First-principles data

r2SCAN gives monoclinic Ba2ZnSi2O7 in C2/c, monoclinic a Frohlich constant for electrons of 2.55, an electron polaron stabilization energy of 130 meV, a polaron effective mass m*_p (electron) of 0.72 mₑ, a hole polaron coupling constant (Froehlich alpha) of 7.00 and an average ħω_LO of 49 meV.
r2SCAN+rVV10 predicts that a (211)-oriented tetragonal Cd2SbI surface in I-42d, tetragonal has a specific surface energy of 0.4 J/m^2.
r2SCAN+rVV10 predicts that monoclinic C3H7ClOSn in P21/c, monoclinic has an E_above_hull of 80 meV/atom, an atomisation energy per atom of 4.08 eV atom⁻¹, a ρ_calc of 2.47 g/cc and a ΔE_f with SOC of -0.458 eV atom⁻¹.
r2SCAN+rVV10 gives monoclinic CrPSe3 in P21/m, monoclinic a stiffness coefficient c46 of 1.0 GPa.
HSE06 predicts that Ca_Hf-Lu_Hf in monoclinic HfO2 (remark: the host may rearrange around Ca_Hf–Lu_Hf(-1)) has a defect magnetic moment μ in the q = -1 state of 0 μB.
r2SCAN+rVV10 gives the Mg(10-10)/Cr5B3(112) interface a W_sep of 2.90 J/m^2, a shortest film–substrate distance of 2.38 angstrom and a V_CPD of -1.30 eV.
r2SCAN gives the CrP2/AlGaSb2(110) contact an energy per unit interface area of 1.20 J/m^2.
r2SCAN gives monoclinic Rh3Zn in C2/m, monoclinic an interband ε_2 at 0.5 eV of 144, an interband ε_2 at 0.75 eV of 95, an interband ε_2 at 1 eV of 68, an interband ε_2 at 1.25 eV of 57, an interband ε_2 at 1.5 eV of 45 and an interband ε_2 at 2 eV of 28.